Computed values

## Sc4As2S3 (No. 2)
r2SCAN+rVV10 results
cell volume V: 376.6 Å³
number of formula units Z: 2
volume per atom: 20.92 Å³

## rutile SnO2 (P42/mnm)
r2SCAN0 results
cell volume V (Z = 2): 70.68 Å³

## Ga5P3As2 (No. 8)
PBEsol results
cell volume V: 421.5 Å³
number of formula units Z: 2

## YScTa2O8 (P2)
r2SCAN results
cell volume V (12 atoms): 146.8 Å³
volume per atom: 12.24 Å³

## Ni2PAs (P-6m2)
LDA results
cell volume V: 50.62 Å³
number of atoms in the cell: 4

## LaBiAl2O6 (P4/nbm)
PBEsol results
cell volume V: 214.6 Å³
number of atoms in the cell: 20

## AlSc3Y2N6 (No. 12)
r2SCAN results
cell volume V: 288.2 Å³
number of atoms in the cell: 24

## AuLaGe (No. 186)
PET-OMAD-S (machine-learned potential) results
cell volume V (Z = 2): 138.3 Å³

## GdCr2 (C2)
r2SCAN+rVV10 results
cell volume V (Z = 4): 248.9 Å³
volume per atom: 20.74 Å³

## ZrTe2S (No. 11)
HSE06+D3(BJ) results
cell volume V (8 atoms): 189.9 Å³
volume per atom: 23.74 Å³

## Ti3ZnLa2O10 (No. 119)
SevenNet-l3i5 (machine-learned potential) results
cell volume V (Z = 2): 405.6 Å³

## NbRb2FrTe4 (No. 121)
PBEsol results
cell volume V: 698.5 Å³
number of formula units Z: 2
volume per atom: 43.66 Å³

## Au7Pd (No. 225)
optB86b-vdW results
cell volume V: 547.7 Å³
number of atoms in the cell: 32
volume per atom: 17.12 Å³

## GaZn2Cu (No. 25)
OFR2 results
cell volume V (Z = 1): 54.67 Å³

## MoAuLiO4 (No. 82)
SevenNet-0 (machine-learned potential) results
cell volume V (14 atoms): 233.4 Å³
volume per atom: 16.67 Å³

## Ga2Ti (No. 65)
PBEsol results
cell volume V (12 atoms): 181.9 Å³
volume per atom: 15.15 Å³

## AlPSe2S2 (No. 1)
r2SCAN+rVV10 results
cell volume V (Z = 1): 144.1 Å³

## In2Nb3HS6 (P-3c1)
r2SCAN+rVV10 results
cell volume V (Z = 2): 488.2 Å³

## CsAg2AlF6 (R-3)
r2SCAN results
cell volume V (hexagonal axes): 487.8 Å³
number of formula units Z: 3
volume per atom: 16.26 Å³

## tetragonal TiBaO3 (No. 99)
rigid-ion Morse (force field) results
remark: doubtful
cell volume V: 64.12 Å³
number of atoms in the cell: 5
volume per atom: 12.82 Å³

## Ho2S3O12 (No. 60)
r2SCAN+rVV10 results
cell volume V: 1064 Å³
number of atoms in the cell: 68

## Ti3ZrBa4O12 (No. 107)
r2SCAN results
cell volume V: 534.8 Å³
number of formula units Z: 2

## KNa2PS4 (No. 121)
SG4 results
cell volume V (16 atoms): 395.8 Å³

## LuLiO2 (No. 12)
r2SCAN results
cell volume V: 283.2 Å³
number of formula units Z: 6